DFT results

Na substituting for Hg in AgCuHgGeTe4 in I-4 (1 in 5) was studied in r2SCAN, where its a equals 6.363 Å, its lattice constant c equals 12.05 Å, its average distance from the impurity site to the 4 nearest atoms equals 2.997 Å and its change in cell volume per atom equals 0.195 %.
Within r2SCAN, LaAg2CuF8 in P-1 is found to have a net spin moment of 0.00 μB/atom.
Ba3Sr3InGa2 in P-62m was studied in r2SCAN, where its Bader partial charge averaged over Ba sites equals 1.04 e, its Bader partial charge averaged over Sr sites equals 1.15 e, its Bader partial charge averaged over In sites equals -2.56 e and its Bader partial charge averaged over Ga sites equals -2.01 e.
Within r2SCAN with HSE06 band edges, Y-site Zr (Zr_Y) in huntite-type yttrium aluminium borate is found to have a number of unpaired electrons in the +1 charge state of 0.00, a number of unpaired electrons in the 0 charge state of 1, a number of unpaired electrons in the -1 charge state of 0.00, a number of unpaired electrons in the -2 charge state of 1 and a number of unpaired electrons in the -3 charge state of 0.00.
Within r2SCAN, MnCoB2 in Amm2 is found to have a plasma frequency of 4.77 eV, an rms electron group velocity at EF of 4.27 ×10⁵ m/s, a bulk resistivity × electron mean free path of 10.2 ×10⁻¹⁶ Ω m², a lowest Drude plasma frequency of 4.13 eV, a largest intraband plasma frequency of 5.46 eV and a ρ × λ (best axis) of 7.18 ×10⁻¹⁶ Ω m².
Within r2SCAN, ilmenite-type lithium metaarsenate (at a temperature of 300 K) is found to have a v_median of heat carriers along the axis of smallest κ of 2.8 km s⁻¹ and a median heat-carrier lifetime in the least thermally conductive direction of 14 ps.
Nb4FeBi2 in I4/mcm was studied in r2SCAN, where its DOS at the Fermi level equals 0.42 per eV per atom.
Rb2Pt(OH)6 in R-3 was studied in HSE06, where its calculated min. direct gap equals 4.26 eV, its calculated electronic band gap Eg with SOC included equals 4.22 eV and its calculated Eg^dir (with SOC) equals 4.22 eV.
MgTl2CdF6 in P4/mmm (at 3 gigapascals) was studied in r2SCAN, where its calculated direct band gap equals 4.347 eV.
Hf4C2TeSe in P-6m2 was studied in r2SCAN, where its Re(ε) at 633 nm equals -0.97 and its ε2 at 633 nm equals 14.
MgMoIr2 in P4/mmm was studied in LDA, where its volume per atom equals 14.4 A^3/atom.
Ba3Pd2Sb4 in C2/m was studied in r2SCAN+rVV10, where its bulk modulus B equals 49 GPa.
The (010) surface of Ca2ScGaTe5 in Cmc21 (ending in Te over Te) was studied in r2SCAN+rVV10, where its surface energy γ equals 0.40 J m⁻².
Within r2SCAN, AgC3O4N in Pbca is found to have a r²SCAN energy gap without spin-orbit interaction of 1.32 eV.
Within HSE06, La3BiThO4Te in P4mm is found to have a net spin moment of 0.00 μB/atom.
Within r2SCAN, Mn5Sb4 in I4/m is found to have a plasma frequency of 2.76 eV, an rms electron group velocity at EF of 4.63 ×10⁵ m/s, a bulk resistivity × electron mean free path of 33.0 ×10⁻¹⁶ Ω m², a lowest Drude plasma frequency of 2.10 eV, a largest intraband plasma frequency of 3.75 eV and a ρ × λ (best axis) of 19.7 ×10⁻¹⁶ Ω m².
a (110)-oriented Ta2NbW2Re4 surface in I4/mmm was studied in r2SCAN, where its WF equals 4.74 eV.
Within HSE06 + SOC, an InAsSb (Sb content 75%)/InAsSb (Sb content 56.25%) heterostructure (substrate: InAs0.25Sb0.75(001)) (remark: a layer has next to no gap) is found to have a band offset CBM(InAs0.4375Sb0.5625) − CBM(InAs0.25Sb0.75) of -0.089 eV, a band offset VBM(InAs0.25Sb0.75) − VBM(InAs0.4375Sb0.5625) of 0.050 eV, a calculated band gap of InAs0.25Sb0.75 of -0.051 eV and a calculated band gap of InAs0.4375Sb0.5625 of -0.090 eV.
Interstitial Nb in R-Nb2O5 in C2/m was studied in HSE06, where its zero-phonon transition energy for hole capture by the q = +4 defect equals 2.57 eV, its Franck–Condon shift for hole capture at charge +4 equals 1.17 eV, its mean phonon energy ħω for hole capture at q = +4 equals 81 meV, its classical activation barrier to radiationless hole capture at a centre of charge +4 equals 0.41 eV, its luminescence peak if a centre of charge +4 captures a hole radiatively equals 1.40 eV and its spectral width of the emission at T = 300 K (h⁺ capture, initial q = +4) equals 0.76 eV.
Electrons as charge carriers in TbAsO4 (terbium orthoarsenate) in I41/amd was studied in r2SCAN + SOC, where its thermopower at 900 K for a doping level of 1e+18 cm⁻³ equals -540 uV/K, its thermopower at 900 K for a doping level of 1e+19 cm⁻³ equals -343 uV/K and its thermopower at 900 K for a doping level of 1e+20 cm⁻³ equals -162 uV/K.
the cubic HfO2(110)/ZrCoBi(110) interface was studied in r2SCAN+rVV10 with HSE06 band edges, where its band offset VBM(HfO2) − VBM(ZrCoBi) equals -3.60 eV and its band offset CBM(HfO2) − CBM(ZrCoBi) equals 0.54 eV.
La2SbS in Imma was studied in MACE-MPA-0 (machine-learned potential), where its enthalpy of formation equals -1.67 eV atom⁻¹.
Within r2SCAN with HSE06 band edges, an interstitial H atom (H_i) in Y2O2Te (yttrium oxytelluride) in I4/mmm (growth conditions most conducive to defect formation) is found to have a defect formation energy at mid-gap of 1.39 eV.
Mg2TaN3 in C2/m was studied in r2SCAN + SOC, where its energy separation of the spin-split valence bands equals 0.00 meV, its spin-splitting parameter α of the valence band equals 0.00 eV Å, its conduction band spin-splitting energy equals 0.00 meV and its SOC-induced spin-splitting parameter α (conduction band) equals 0.00 eV Å.
Within r2SCAN, U2AsPS2 in P4/nmm ((1+1) SL) is found to have a calculated band gap of 0.00 eV.
Within r2SCAN, Sr5YIn6 in Immm is found to have a volume-normalised absorption cross-section of a small spherical particle in water over 400–700 nm of 23 μm²/μm³ and a volume-normalised absorption cross-section of a small spherical particle in water over 700–1350 nm of 6.3 μm²/μm³.
Within r2SCAN, SrCuMoN3 in P21/c (no spin) is found to have a calculated min. direct gap of 1.07 eV.
Within r2SCAN, Rb2Ce(BO3)2 in R-3m is found to have a B–O nearest-neighbor distance of 1.38 Å, a Ce–O nearest-neighbor distance of 2.25 Å and a Rb–O nearest-neighbor distance of 2.95 Å.
Sc2MgPt4Zn in R-3m was studied in r2SCAN, where its volume per atom equals 16.2 A^3/atom.
Within r2SCAN, MoCo3Si4 in R3 is found to have a volume per atom of 11.8 A^3/atom.
Y2Au2Si3 in Cmcm was studied in r2SCAN, where its N_4d(EF) of Y in states/(eV·Y atom) equals 0.43, its N_5d(EF) of Au in states/(eV·Au atom) equals 0.078 and its N_3p(EF) of Si in states/(eV·Si atom) equals 0.16.
Ba-site Y (Y_Ba) in BaTaF7 in Pa-3 (4b position, fractional coordinates 0.5, 0.5, 0.5, optimal growth conditions for forming the defect) was studied in r2SCAN with HSE06 band edges (remark: further charges may be stable), where its defect formation energy ΔHD,q (q = +1, EF = EV) equals -5.32 eV.